compound & symmetry & system & functional & density of electronic states g(E) within roughly 0.2 eV on either side of the Fermi level [states/eV per atom] & mean carrier speed at the Fermi energy [10⁵ m/s] & total energy per atom referenced to zero strain [meV per atom] & average in-plane stress (tensile positive) [GPa] \\
\hline
Mo3 Ti1 & No. 166 & -3% (112̄0) biaxial strain & r2SCAN meta-GGA & 0.790 & 5.307 & 32.24 & -10.66 \\